monoclinic Au1 Bi1 Pd3 (P21/m)
functional: r2SCAN meta-GGA
resistivity times mean free path along worst axis: 16.8 ×10⁻¹⁶ Ω m²

orthorhombic Ca4 Cu1 Ni3 (Pmm2)
functional: r2SCAN meta-GGA
resistivity times mean free path along worst axis: 29.1 ×10⁻¹⁶ Ω m²

orthorhombic Rh1 Y3 (Pnma)
functional: r2SCAN meta-GGA
resistivity times mean free path along worst axis: 33.4 ×10⁻¹⁶ Ω m²
spin polarisation of current: 0.0 %

rhombohedral Al1 Au4 Mg2 Y1 (R-3m)
functional: r2SCAN meta-GGA
resistivity times mean free path along worst axis: 13.5 ×10⁻¹⁶ Ω m²

orthorhombic C1 Ca2 Co2 Ga1 (Immm)
functional: r2SCAN meta-GGA
resistivity times mean free path along worst axis: 182 ×10⁻¹⁶ Ω m²

Ti3TaAl2C2 (P3m1)
functional: r2SCAN meta-GGA
resistivity times mean free path along worst axis: 40.6 ×10⁻¹⁶ Ω m²

tetragonal Si2 V2 W1 (P4/mbm)
functional: r2SCAN meta-GGA
resistivity times mean free path along worst axis: 18.7 ×10⁻¹⁶ Ω m²

Sc6ZnP2Se3 (C2/m)
functional: r2SCAN meta-GGA
resistivity times mean free path along worst axis: 47.2 ×10⁻¹⁶ Ω m²

orthorhombic Ag4 Au1 Zn2 (Pbam)
functional: r2SCAN meta-GGA
resistivity times mean free path along worst axis: 13.5 ×10⁻¹⁶ Ω m²

EuSi6 (Cmcm)
functional: r2SCAN meta-GGA
resistivity times mean free path along worst axis: 48.7 ×10⁻¹⁶ Ω m²
spin polarisation of current: -7 %

rhombohedral Ge1 La8 S4 Se3 (R-3m)
functional: r2SCAN+rVV10
resistivity times mean free path along worst axis: 28.6 ×10⁻¹⁶ Ω m²

Ti4VRu5 (P4/mmm)
functional: r2SCAN meta-GGA
resistivity times mean free path along worst axis: 30.7 ×10⁻¹⁶ Ω m²

hexagonal Ru1 Sc6 Sn2 (P-62m)
functional: r2SCAN meta-GGA
resistivity times mean free path along worst axis: 78.7 ×10⁻¹⁶ Ω m²
spin polarisation of current: -7 %

orthorhombic Sn4 Sr3 (Cmcm)
functional: r2SCAN meta-GGA
resistivity times mean free path along worst axis: 81.0 ×10⁻¹⁶ Ω m²

monoclinic P2 Ti5 (C2/c)
functional: r2SCAN meta-GGA
resistivity times mean free path along worst axis: 24.7 ×10⁻¹⁶ Ω m²

tetragonal Ca1 Co1 Pd1 Si2 (I-4m2)
functional: r2SCAN meta-GGA
resistivity times mean free path along worst axis: 19.0 ×10⁻¹⁶ Ω m²

tetragonal Ca1 In5 Pt1 (P4/mmm)
functional: r2SCAN meta-GGA
resistivity times mean free path along worst axis: 18.0 ×10⁻¹⁶ Ω m²

tetragonal Al4 Ir5 Nb1 (P4/mmm)
functional: r2SCAN meta-GGA
resistivity times mean free path along worst axis: 21.3 ×10⁻¹⁶ Ω m²

tetragonal Mg1 Ni1 Pt2 (P4/mmm)
functional: r2SCAN meta-GGA
resistivity times mean free path along worst axis: 22.7 ×10⁻¹⁶ Ω m²

Pu3Co (Cmcm)
functional: r2SCAN meta-GGA
resistivity times mean free path along worst axis: 38.0 ×10⁻¹⁶ Ω m²

tetragonal Al2 Ir1 Mn4 Ni1 (P-4m2)
functional: r2SCAN meta-GGA
resistivity times mean free path along worst axis: 23.2 ×10⁻¹⁶ Ω m²
spin polarisation of current: -38 %

tetragonal Au1 Sb4 Y2 (P-4m2)
functional: r2SCAN+rVV10
resistivity times mean free path along worst axis: 43.3 ×10⁻¹⁶ Ω m²

rhombohedral S2 Se3 Y6 (R-3m)
functional: r2SCAN+rVV10
resistivity times mean free path along worst axis: 55.4 ×10⁻¹⁶ Ω m²

GdFe6Ga6 (Immm)
functional: r2SCAN meta-GGA
resistivity times mean free path along worst axis: 27.8 ×10⁻¹⁶ Ω m²
spin polarisation of current: 66 %

tetragonal Li4 Pt1 (I4/m)
functional: r2SCAN meta-GGA
resistivity times mean free path along worst axis: 18.0 ×10⁻¹⁶ Ω m²

tetragonal Ag9 Au2 Sb1 (P4/mmm)
functional: r2SCAN meta-GGA
resistivity times mean free path along worst axis: 12.8 ×10⁻¹⁶ Ω m²

orthorhombic Al3 Hf1 Ni1 (Pnma)
functional: r2SCAN meta-GGA
resistivity times mean free path along worst axis: 33.3 ×10⁻¹⁶ Ω m²

CaAuZn (Imm2)
functional: r2SCAN meta-GGA
resistivity times mean free path along worst axis: 21.3 ×10⁻¹⁶ Ω m²

orthorhombic Mo1 Nb1 W1 (Fmm2)
functional: r2SCAN meta-GGA
resistivity times mean free path along worst axis: 9.05 ×10⁻¹⁶ Ω m²

ZrTcSb (I4/mmm)
functional: r2SCAN meta-GGA
resistivity times mean free path along worst axis: 33.7 ×10⁻¹⁶ Ω m²

ZrFe6Al6 (Immm)
functional: r2SCAN meta-GGA
resistivity times mean free path along worst axis: 30.4 ×10⁻¹⁶ Ω m²
spin polarisation of current: 3 %

rhombohedral Al3 Ge1 Pd4 (R3)
functional: r2SCAN meta-GGA
resistivity times mean free path along worst axis: 19.2 ×10⁻¹⁶ Ω m²